Calculated properties

When interstitial H in Sc3InS6 (R3) is calculated with DD-RSH-CAM, the trap level E_t − E_v (+/-) is 2.47 eV and the trap depth E_c − E_t (+/-) is 0.27 eV.
We ran r2SCAN with HSE06 band edges on interstitial H in Sr9Cu2Zn4O14 (C2/m) and found that its trap level E_t − E_v (+/-) is 2.47 eV and its trap depth E_c − E_t (+/-) is 1.16 eV.
When Ni replacing Ga in hexagonal gallium(III) sulfide (at (0.02, 0.36, 0.66), Wyckoff 6a) is calculated with HSE (remark: further charges may be stable), the trap level E_t − E_v (+/-) is 0.56 eV, the trap depth E_c − E_t (+/-) is 2.37 eV, the trap level E_t − E_v (-/2-) is 2.43 eV and the trap depth E_c − E_t (-/2-) is 0.50 eV.
When V on Sn's site in pyrite-type SnO2 (Pa-3) is calculated with HSE (remark: further charges may be stable), the trap level E_t − E_v (+/0) is 1.15 eV and the trap depth E_c − E_t (+/0) is 1.42 eV.
When interstitial Na in Na3AsS3 (P213) is calculated with r2SCAN with HSE06 band edges (remark: further charges may be stable), the trap level E_t − E_v (+/0) is 2.18 eV and the trap depth E_c − E_t (+/0) is 1.25 eV.
When Al on Si's site in zinc-blende GeSi (F-43m) is calculated with HSE, the trap level E_t − E_v (0/-) is 0.03 eV.
We ran r²SCAN on interstitial H neighboring interstitial O in diamond-cubic germanium (remark: at or just beyond a band edge in HSE06) and found that its trap level E_t − E_v (+/-) is 0.56 eV.
When Cl replacing O in AgNb3O8 (Ibam) (8j, frac. coords. 0.01 0.17 0) is calculated with HSE (remark: further charges may be stable), the trap level E_t − E_v (+/0) is 2.65 eV and the trap depth E_c − E_t (+/0) is 0.38 eV.
When K on Ba's site in BaAl2Sb2O7 (R32) is calculated with r2SCAN with HSE06 band edges (remark: further charges may be stable), the trap level E_t − E_v (0/-) is 1.20 eV and the trap depth E_c − E_t (0/-) is 3.25 eV.
When Ru replacing Nb in Nb0.2857O0.7143 glass (⟨…⟩ over sites) is calculated with HSE (remark: this method failed its lab check; a learned potential made the glass), the trap level E_t − E_v (2-/3-) is 3.71 eV, the trap depth E_c − E_t (2-/3-) is 0.61 eV, the trap level E_t − E_v (0/2-) is 2.88 eV and the trap depth E_c − E_t (0/2-) is 1.44 eV.
We ran HSE on a Rh vacancy defect in BaRh2Si9 (C2/c) (Wyckoff 4e, x = 0, y = 0.57, z = 0.25) (remark: further charges may be stable) and found that its trap level E_t − E_v (0/-) is 0.25 eV and its trap depth E_c − E_t (0/-) is 0.09 eV.
When a B antisite on the N site neighboring Be replacing B in hexagonal boron nitride is calculated with HSE (remark: B_N–Be_B(+1) may not be converged), the trap level E_t − E_v (+/0) is 1.83 eV and the trap depth E_c − E_t (+/0) is 3.72 eV.
When interstitial Cu in C (Fd-3m) is calculated with DD-RSH-CAM, the trap level E_t − E_v (+/0) is 3.55 eV, the trap depth E_c − E_t (+/0) is 2.03 eV, the trap level E_t − E_v (0/-) is 4.89 eV and the trap depth E_c − E_t (0/-) is 0.69 eV.
When Al replacing Zn neighboring Sn replacing Zn in wurtzite zinc oxide is calculated with PBE0, the trap level E_t − E_v (3+/+) is 2.38 eV.
When Al replacing Be in Be2SnGeP4 (I-4) (2c site (0, 0.5, 0.25)) is calculated with HSE (remark: further charges may be stable), the trap level E_t − E_v (+/0) is 1.59 eV and the trap depth E_c − E_t (+/0) is 0.04 eV.
We ran HSE on interstitial Mo in HfMo2O8 (P-31c) (remark: further charges may be stable) and found that its trap level E_t − E_v (3+/2+) is 3.87 eV and its trap depth E_c − E_t (3+/2+) is 0.80 eV.